cubic RuSeZr (F4̄3m, no. 216) was studied in HSE06 hybrid DFT, where its unit-cell volume (Z = 4) equals 220.7 Å³.
monoclinic Hg₃Se₄Tl₂ (C2/c, no. 15) was studied in GGA-PBE, where its unit-cell volume (36 atoms) equals 1143 Å³ and its volume per atom equals 31.76 Å³.
orthorhombic MgO₄PbTe (Pnma, no. 62) was studied in r2SCAN+rVV10, where its unit-cell volume (28 atoms) equals 436.8 Å³.
monoclinic Ga₈S₂SeTe₅ (Pm, no. 6) was studied in r2SCAN+D3(BJ), where its unit-cell volume (16 atoms) equals 440.6 Å³ and its volume per atom equals 27.54 Å³.
Within MACE-MPA-0 (machine-learned potential), hexagonal AsHInNa (P6₃mc, no. 186) is found to have a unit-cell volume of 176.2 Å³ and a number of formula units Z of 2.
monoclinic AcNp₂Rb₃Te₆ (C2/m, no. 12) was studied in r2SCAN+rVV10, where its unit-cell volume (Z = 2) equals 965.0 Å³.
Within r2SCAN+rVV10, hexagonal CsIO₆Sb₄ (P6/mmm, no. 191) is found to have a unit-cell volume (12 atoms) of 277.7 Å³ and a volume per atom of 23.14 Å³.
orthorhombic CsHg₂ (Imma, no. 74) was studied in r2SCAN+rVV10, where its unit-cell volume equals 431.0 Å³, its number of formula units Z equals 4 and its volume per atom equals 35.92 Å³.
monoclinic N₄RaSi₂Sr (P2₁/c, no. 14) was studied in r2SCAN+rVV10, where its unit-cell volume equals 473.9 Å³ and its number of atoms in the cell equals 32.
Within GGA-PBEsol, CdGePSb (I212121) is found to have a unit-cell volume of 419.9 Å³ and a number of atoms in the cell of 16.
MoMn3Pt12 (P4/mmm) was studied in r2SCAN meta-GGA, where its unit-cell volume equals 240.8 Å³, its number of atoms in the cell equals 16 and its volume per atom equals 15.05 Å³.
SrMgSSe (R3m) was studied in r2SCAN meta-GGA, where its unit-cell volume (hexagonal axes, Z = 3) equals 285.8 Å³.